Computed values

| Crystal | Space group | System | Functional | Remark | Result | experiment |
|---|---|---|---|---|---|---|
| ScNi5 | F-43m, No. 216 | (111) biaxial strain, ε∥ = +1.6%, ε⊥ = 0 | MVS | - | density of states within about 0.2 eV of the Fermi energy 1.411 states/eV per atom | - |
| V2O3(SeO4)2 | C2/c | at 300 K | DFT (r2SCAN) | - | median phonon MFP for thermal transport 24 nm; median group velocity of heat-carrying phonons 2.5 km/s; median relaxation time of heat-carrying phonons 8.0 ps | - |
| Y5S7 | C2/m, No. 12 | (101) surface, terminated by S over S, S and Y | DFT (r2SCAN) | - | mean in-plane tensile surface stress 1.1 N/m | - |
| LaIrAuGa2 | P4/nmm, No. 129 | - | DFT (r2SCAN) | - | Fermi-level DOS including spin-orbit effects 0.67 per eV per atom | - |
| silver aluminum sulfide | R-3m, No. 166 | - | hybrid DFT (HSE06) | - | computed Eg^dir 3.206 eV | AgAlS2 (chalcopyrite, I-42d): band gap 3.13 eV |
| Hg8Se7S | F-43m | - | hybrid DFT (HSE06) | - | V/N 29.0 Å³/atom | - |
| amorphous Al-doped ZnO (20 cation % Al) | - | - | r²SCAN+rVV10 | a learned potential made the glass | isochoric specific heat capacity from harmonic phonons at 100 K 0.243 kJ/(kg K); isochoric specific heat capacity from harmonic phonons at 150 K 0.348 kJ/(kg K); isochoric specific heat capacity from harmonic phonons at 200 K 0.430 kJ/(kg K); isochoric specific heat capacity from harmonic phonons at 250 K 0.491 kJ/(kg K); isochoric specific heat capacity from harmonic phonons at 300 K 0.535 kJ/(kg K); isochoric specific heat capacity from harmonic phonons at 400 K 0.593 kJ/(kg K) | - |
| hexagonal TaS2(0001) on top of rhombohedral ZnSnF6(01-12) | - | - | r²SCAN+rVV10 with HSE06 band edges | this method failed a lab check: a barrier's change between two metals on one substrate | φBn 0.456 eV; φBp 5.87 eV | - |
| CNAS (Ca3Al3NbSi2O14) | - | Va(Nb) defect | r²SCAN with HSE06 band edges | - | (3+/2+) charge transition level above the VBM 0.65 eV; (3+/2+) charge transition level below the CBM 4.94 eV; (2+/0) charge transition level above the VBM 1.28 eV; (2+/0) charge transition level below the CBM 4.31 eV; acceptor ionization energy (0/1-) 1.91 eV; (0/1-) charge transition level below the CBM 3.68 eV | - |
| TcMnOs6 | P-6m2 | - | DFT (r2SCAN) | - | shear modulus of elasticity 224 GPa; elastic modulus (E) 557 GPa | - |
| C10H26O6P2Sn | P-1 | - | r²SCAN+rVV10 shifted to the HSE06 gap | - | direct absorption onset at α = 1 μm⁻¹ 6.99 eV; computed energy difference ΔE (absorption onset minus band gap) 0.12 eV; direct absorption onset at α = 10 μm⁻¹ 7.04 eV; optical absorption coefficient for vertical transitions at a wavelength of 589 nm 0.00 per μm; ideal solar cell efficiency for a 0.5 μm thick absorber with direct absorption only 0.0 % | - |
| amorphous Ge5Se48Te47 | - | - | r²SCAN+rVV10 | a learned potential made the glass | density 5.04 g/cm3 | - |
| Y2CoNi2 | Immm, No. 71 | - | DFT (r2SCAN) | - | plasma energy 2.68 eV; rms band velocity at the Fermi level 2.76 ×10⁵ m/s; ρλ 20.7 ×10⁻¹⁶ Ω m²; ωp,min 2.30 eV; maximum plasma frequency 3.07 eV; ρλ product along the best axis 17.6 ×10⁻¹⁶ Ω m² | - |
| Mg2PdO4 | Cmmm, No. 65 | 300 K | DFT (r2SCAN) | - | lattice thermal conductivity (kL) 25 W/(m·K); isotopically pure lattice thermal conductivity 27 W/(m·K); κL at 100 nm grain size 16 W/(m·K); lattice thermal diffusivity 9.0 mm²/s; volumetric heat capacity at constant volume 2.80 MJ/(m³ K); heat-capacity-weighted anharmonic linewidth (% of frequency) 1.1 | - |
| AgCl | R3m | (11-20) surface, 8.4 Å film | WC | - | E_vac − E_VBM 6.57 eV | AgCl (Fm-3m): surface ionisation energy 6 eV (photoemission threshold) |
| calcium metagermanate | R-3, No. 148 | (11-20) surface, film thickness 7.7 Å | DFT (LDA) | - | E_vac − E_VBM 5.98 eV | - |
| monoclinic hafnium oxide | - | La(Hf)–Li(i) complex | PBE0 | some electrons of La_Hf–Li_i(-1) may be the host's own | binding energy (> 0 is attractive) for (La(Hf)-Li(i))^{1-} formed from La(Hf)^{1-} + Li(i)^{0} 0.20 eV | - |
| KAc(SeO3)2 | R-3, No. 148 | - | DFT (r2SCAN) | - | EFG Vzz (Se) -34.9 ×10²¹ V/m²; asymmetry parameter of the electric field gradient at Se 0.00; EFG Vzz (O) 13.4 ×10²¹ V/m²; asymmetry parameter of the electric field gradient at O 0.10; abs(CQ) for O 8.29 MHz; O NQR frequency ν_NQR (highest line) 2.48 MHz | - |
| Sr5Cu4 | P6_3/mcm, No. 193 | - | DFT (r2SCAN) | - | copper 3d occupation number per atom 9.9; EF-referenced center of mass of the occupied Cu 3d partial DOS -2.75 eV | - |
| CaMg3SiN4 | I4_1/a, No. 88 | Li(Ca) defect | DD-RSH-CAM | further charges may be stable | acceptor ionization energy (0/1-) 0.98 eV; (0/1-) charge transition level below the CBM 3.37 eV | - |
| SrAc2S2H4 | I4/mmm, No. 139 | (100) surface, film thickness 6.2 Å | hybrid DFT (HSE06) | - | E_vac − E_VBM 4.08 eV | - |
| LiLaHf2N4 | Cmcm, No. 63 | - | DFT (r2SCAN) | - | me* 0.40 m0 | - |
| Na2CuPS4 | I-4 | - | DFT-PBEsol | - | enthalpy of formation -0.70 eV atom⁻¹ | - |
| ZnCrF6 | R-3 | - | MVS | - | net magnetization 0.25 μB per atom | - |
| C10H12F4I2N2O2 | P2_1/c, No. 14 | - | r²SCAN+rVV10 | - | closest C–H contact distance 1.08 Å; closest O–N contact distance 1.29 Å; closest C–F contact distance 1.35 Å; closest C–N contact distance 1.37 Å; closest C–I contact distance 2.19 Å | - |
| C8H5NO5 | P2_1/c, No. 14 | - | r²SCAN+rVV10 | - | mean C Bader volume 8.5 Å3; mean H Bader volume 5.5 Å3; mean O Bader volume 15.4 Å3; mean N Bader volume 7.6 Å3 | - |
| TiS on GaN(000-1) | - | - | r²SCAN with HSE06 band edges | this method failed its lab check | φBn 0.73 eV; φBp 2.43 eV | - |
| La2NiIr3As4 | P-4m2, No. 115 | - | DFT (r2SCAN) | - | density of states at the Fermi energy 0.49 per eV per atom | - |
| CaMgZn2Al | I-4m2 | - | DFT (r2SCAN) | - | dNN(Zn–Zn) 2.46 Å; closest Mg–Zn contact distance 2.67 Å; closest Zn–Al contact distance 2.67 Å; closest Ca–Zn contact distance 3.25 Å | - |
| CoSnF7 | P4_2/mmc, No. 131 | - | r²SCAN+U+rVV10 | - | maximum atomic magnetic moment μ_max 3.12 μ_B; volume magnetization μ0M 0.00 T; magnetic energy difference ΔE = E_other − EFM (lowest-energy other order) -104 meV per magnetic atom | - |
| NiPd2F9 | P321, No. 150 | - | r²SCAN+U | has imaginary modes | largest imaginary phonon frequency -84 cm^-1 | - |
| Ti2Mn2Sn | Cmmm, No. 65 | - | DFT (r2SCAN) | - | abs(CQ) for Mn 27.6 MHz; Mn NQR frequency ν_NQR (highest line) 8.20 MHz; EFG Vzz (Sn) 17.1 ×10²¹ V/m²; asymmetry parameter of the electric field gradient at Sn 0.93 | - |